Calculated properties

When WK3F7 (Cm) is calculated with r2SCAN+U, the net moment per formula unit is 2.00 μB.

We ran r2SCAN on UAcO4 (P4/mmm) (remark: the magnetic order is undecided) and found that its net moment per formula unit is 1.00 μB.